Simulation summary

CsCaScF₆ in P6̄, hexagonal by DFT (r2SCAN) → E_f -3.86 eV atom⁻¹
La6Al2CO in Fm-3m by DFT (r2SCAN) → E_f -0.95 eV atom⁻¹
HfTaRe in Imma, orthorhombic by DFT (r2SCAN) → E_f -0.40 eV atom⁻¹
Bi₃O₄Cl in P4/mmm, tetragonal by DFT (r2SCAN) → E_f -1.35 eV atom⁻¹